First-principles data

Holes in SrZrGe2O7 [No. 5] was studied in HSE06 with spin–orbit coupling, where its Seebeck coefficient α for a doping density of 1e+18/cm³ at 900 K equals 821 uV/K, its Seebeck coefficient α for a doping density of 1e+19/cm³ at 900 K equals 623 uV/K, its Seebeck coefficient α for a doping density of 1e+20/cm³ at 900 K equals 425 uV/K and its Seebeck coefficient α for a doping density of 1e+21/cm³ at 900 K equals 229 uV/K.
Within DFT (r2SCAN), Cu5Ag4 [No. 139] is found to have a number of 3d electrons per copper atom in filled states of 9.8, an occupied Cu 3d band center relative to the Fermi level of -2.91 eV, a number of 4d electrons per silver atom in filled states of 9.9 and an occupied Ag 4d band center relative to the Fermi level of -4.86 eV.
The H–Sb complex (H_i–Sb_Sn) in rutile SnO2 [No. 136] was studied in hybrid DFT (HSE06), where its total magnetization for charge state q = +2 equals 0 μB.
SbO2F [Cc] was studied in DFT (r2SCAN), where its elastic constant C44 equals 98.7 GPa, its elastic constant C55 equals 116 GPa, its elastic constant C66 equals 74.0 GPa, its elastic constant C15 equals 62.6 GPa, its elastic constant C25 equals -50.6 GPa and its elastic constant C35 equals 26.8 GPa.